We ran r2SCAN+rVV10 on C3H3KN10O2 in P-1, triclinic and found that its effective electron mass at 23° to the a direction is 8.5 m₀ and its me* (16° from c*) is 14 m₀.
When Ag2GeS3 in Cm, monoclinic is calculated with WC, the electronic density of states near the Fermi level (within about 0.4 eV) is 0.387 states/eV per atom.
When PbMgMnBr6 in P-31c, trigonal is calculated with HSE06 hybrid DFT, the computed Eg (direct) is 4.02 eV and the computed electronic band gap Eg with SOC included is 3.13 eV.
When MgIr2Si in Cmcm, orthorhombic is calculated with r2SCAN meta-GGA, the elastic constant C11 is 310 GPa, the elastic constant C12 is 98.4 GPa, the elastic constant C13 is 156 GPa, the elastic constant C22 is 280 GPa, the elastic constant C23 is 185 GPa and the elastic constant C33 is 349 GPa.
We ran DFT (PBEsol) on MgY5Mn3Ni3 in Imm2, orthorhombic and found that its V/N is 19.0 Å^3/atom.
We ran r2SCAN meta-GGA on NaYMgWO6 in P21 (at 600 K) and found that its κ_lat is 2.5 W/m·K, its lattice thermal conductivity κ_pure of isotopically pure material is 2.5 W/m·K, its lattice thermal conductivity at a grain size of 100 nm is 2.1 W/m·K, its lattice component of thermal diffusivity is 0.75 mm²/s, its CV is 3.36 MJ/(m³ K) and its specific-heat-weighted anharmonic phonon linewidth in percent of frequency is 5.3.
When CaPtO3 in Cmcm (at 600 K) is calculated with r2SCAN meta-GGA, the median group speed of heat-carrying modes in the direction of best heat conduction is 2.7 km/s and the κ-weighted median phonon lifetime for transport along the most conductive direction is 5.5 ps.
We ran r2SCAN+rVV10 on a Sb(0001) coating on MgF2(110) (rutile type) (remark: this method failed a lab check: a work of adhesion's change between two substrates) and found that its work of separation (WoS) is 0.24 J m-2, its work of adhesion (capped at twice the metal surface energy) is 0.24 J m-2 and its contact angle θ is 101 deg.
When a neutral O monovacancy in MgIr2O6 in P321, trigonal is calculated with r2SCAN meta-GGA, the net magnetic moment of the vacancy supercell relative to the pristine supercell is 2.52 μB.
We ran HSE06 hybrid DFT on Rb3Pa2USe6 in C2/m, monoclinic and found that its computed electronic band gap is 0.00 eV.
When hole carriers in K4CdBr6 in R-3c, rhombohedral is calculated with HSE06 + spin-orbit coupling (remark: The holes are so heavy that they may hop rather than move in bands, which the calculation assumes), the absolute Seebeck coefficient S(T = 900 K) at doping level N = 1e+18 cm⁻³ is 814 μV/K, the absolute Seebeck coefficient S(T = 900 K) at doping level N = 1e+19 cm⁻³ is 616 μV/K, the absolute Seebeck coefficient S(T = 900 K) at doping level N = 1e+20 cm⁻³ is 418 μV/K and the absolute Seebeck coefficient S(T = 900 K) at doping level N = 1e+21 cm⁻³ is 219 μV/K.
We ran HSE06 hybrid DFT on Pb2PaBr8 in C2/m, monoclinic and found that its computed Eg (direct) is 2.99 eV.
When Ta4TiV3Fe4 in P2/m, monoclinic is calculated with vdW-DF2, the ΔHf is -0.12 eV per atom.
When C16H18N2O in P-1, triclinic is calculated with r2SCAN+rVV10, the energy above the convex hull is 150 meV/atom, the cohesive energy per atom is 4.91 eV per atom and the ρ_calc is 1.27 g/cc.
We ran r2SCAN+rVV10 on Sr3As2O in Pbam, orthorhombic and found that its computed electronic band gap is 0.93 eV.
Experimentally, SrHI (P4/nmm) has a density of 4.43 g/cm³ (PbClF type, 298 K). We ran r2SCAN+rVV10 on strontium hydride iodide in P4/nmm, tetragonal and found that its energy above the convex hull is 0.0 meV/atom, its cohesive energy per atom is 3.30 eV per atom, its ρ_calc is 4.61 g/cc and its SOC-corrected formation energy is -1.378 eV per atom.
When Ba2MgIn2As4 in C2/m, monoclinic is calculated with r2SCAN+rVV10, the average Ba Bader charge is 1.34 e, the average Mg Bader charge is 1.61 e, the average In Bader charge is 0.69 e and the average As Bader charge is -1.42 e.
When Pnma SrRuO3(010) on Amm2 BaTiO3(100) is calculated with r2SCAN+rVV10 with HSE06 band edges (remark: this method failed a lab check: a barrier's change between two metals on one substrate), the Schottky barrier height for electrons is 1.17 eV and the Schottky barrier height for holes is 2.34 eV.
When RbNaCdO2 in C2/m, monoclinic is calculated with DFT-LDA, the ΔHf is -1.30 eV per atom.
We ran r2SCAN meta-GGA on glassy Si27.5Ca8.7O63.8 (remark: a learned potential made the glass) and found that its total dielectric constant (electronic + ionic) is 5.891.
When CsSnFBr2 in P21/m, monoclinic (under an applied pressure of 6 GPa) is calculated with MACE-MPA-0 (machine-learned potential), the V/N is 26.3 Å^3/atom.
We ran r2SCAN+rVV10 on Y2BiO2(101) grown on BaSi2O5(100) (remark: this method failed a lab check: work of separation) and found that its work of interfacial separation is 0.72 J m-2.
We ran r2SCAN meta-GGA on Mn3SnB in Pm-3m, cubic (remark: with spin-orbit coupling) and found that its decomposition energy (negative if stable) is 101 meV/atom.
When Zn3CdAs4O14 in P1, triclinic is calculated with MACE-MPA-0 (machine-learned potential), the highest phonon frequency at q = 0 for the cell used in the calculation is 887.6 cm^-1.